Q: What does optB86b-vdW give for WCu6Sn (P4/mmm)?
A: The density of states within about 0.2 eV of the Fermi level is 0.366 states/eV per atom.

Q: What does r2SCAN give for In₄BaF₁₂ (Im3̄m)?
A: The absorption of a small sphere in water (400 to 700 nm) is 1.9 μm²/μm³ and the absorption of a small sphere in water (700 to 1350 nm) is 59 μm²/μm³.

Q: What does r2SCAN give for WMnB (Pnma)?
A: The sizes of spin moments (with spin-orbit coupling, Mn) is 1.91 μB and the net spin moment (with spin-orbit coupling) is 1.90 μB per formula unit.

Task: estimate the r²SCAN+rVV10 result for Cs₂SiIBr₅ (I4mm).
Answer: electron mass (in the ab plane) 0.48 m_e and electron mass (along c) 0.38 m_e

Task: estimate the r2SCAN result for LiPd₂Mn (Fm3̄m).
Answer: volume 14.3 Å³/atom

Q: What does PBEsol give for YPt3Ge (P4mm)?
A: The elastic constant C33 is 208.5 GPa, the elastic constant C44 is 33.20 GPa, the Drude plasma energy (mean over directions) is 4.700 eV, the Drude plasma energy (in the basal plane) is 4.321 eV, the Drude plasma energy (along c) is 5.378 eV and the resistivity times mean free path, ρλ (mean over directions) is 14.11 10⁻¹⁶ Ω m².

Q: What does r2SCAN give for the (0001) surface of Hf2Ta2Al3 (P6/mmm) (ending in Ta over 2 Hf)?
A: The work function is 3.93 eV.

Task: estimate the r²SCAN with spin–orbit coupling result for CrSrLi₂N₃ (Pbca).
Answer: valence spin splitting 0.00 meV, valence spin splitting coefficient α 0.00 eV Å, conduction spin splitting 0.00 meV and conduction spin splitting coefficient α 0.00 eV Å

Task: estimate the r2SCAN result for Hf₃Sr₂O₈ (C2/m) (calculated at 300 K).
Answer: cubic forces at classical thermal displacements percent of harmonic 15, four phonon percent of heat carrying phonons scattering 4 and tunnelling percent of conductivity 4

Q: What does DD-RSH-CAM give for a neutral Na-on-Si antisite defect (Na_Si) in LiNaSiH₆ (P312) (72-site supercell) (remark: doubtful)?
A: The net spin moment of the cell is 0.499 μB and the largest spin moment on one atom is 0.038 μB.

Q: What does r2SCAN give for Fe₁₂Sc (I4/mmm)?
A: The mean Bader charge (Sc) is 1.61 e and the mean Bader charge (Fe) is -0.13 e.

Task: estimate the r²SCAN+U result for ScCu₂NaF₈ (P4/mcc).
Answer: density 4.22 g/cm³ and energy above competing phases 3 meV/atom